HSE06+BSE predicts that Cs2PbSe2O8 (R-3m) has a binding energy of the lowest direct exciton of 1.510 eV, an energy of the lowest bright exciton of 4.076 eV and a refractive index at 589 nm with excitons of 1.929.